DFT (r2SCAN) gives the (001) surface of Mo2Y2C3 (space group C2/m) (top layer Mo, then C) an outer atoms move out from slab middle (Mo) of -0.16 Å.
r2SCAN+rVV10 gives the (100) surface of CuC2S2O6F6 (copper(II) triflate) (space group P-1) (top layer CS, then OF) an outer atoms move out from slab middle (S) of -0.01 Å and an outer atoms move out from slab middle (C) of -0.74 Å.
DFT (r2SCAN) predicts that the (100) surface of ZrBiBa2O6 (space group P-1) (top layer a half layer of Bi, then O) has an outer atoms move out from slab middle (Bi) of -0.23 Å.
DFT (r2SCAN) predicts that the (110) surface of BeGeP2 (space group I-42d) (top layer P, then BeGe) has an outer atoms move out from slab middle (P) of 0.06 Å.
DFT (r2SCAN) gives the (001) surface of Pt3Ni (space group Cmmm) (top layer a half layer of NiPt, then 2 Pt) an outer atoms move out from slab middle (Ni) of -0.34 Å and an outer atoms move out from slab middle (Pt) of -0.16 Å.
DFT (r2SCAN) gives the (02-21) surface of Fe3Ni (space group R-3m) (ending in Fe3Ni over Fe3Ni) an outer atoms move out from slab middle (Fe) of 0.01 Å and an outer atoms move out from slab middle (Ni) of -0.10 Å.
DFT (r2SCAN) gives the (110) surface of beta-AuTi3 (top layer a half layer of Au, then Ti) an outer atoms move out from slab middle (Au) of -0.18 Å.
DFT (r2SCAN) predicts that the (100) surface of Y(SO4)(OH) (yttrium hydroxysulfate) (space group P21/c) (top layer OH, then O and O) has an outer atoms move out from slab middle (H) of 0.09 Å and an outer atoms move out from slab middle (O) of 0.08 Å.
DFT (r2SCAN) predicts that the (110) surface of Ga3PdRu2 (space group Cmmm) (top layer a half layer of Pd, then Ga) has an outer atoms move out from slab middle (Pd) of -0.08 Å.
DFT (r2SCAN) gives the (010) surface of MgSiAsP (space group Cc) (ending in P over Si) an outer atoms move out from slab middle (P) of 0.22 Å.
DFT (r2SCAN) predicts that the (10-11) surface of Hf4ScN5 (space group R-3m) (top layer a half layer of Sc, then N) has an outer atoms move out from slab middle (Sc) of -0.15 Å.
DFT (r2SCAN) predicts that the (110) surface of Rh3V (space group Pm-3m) (top layer a half layer of Rh, then VRh) has an outer atoms move out from slab middle (Rh) of -0.13 Å.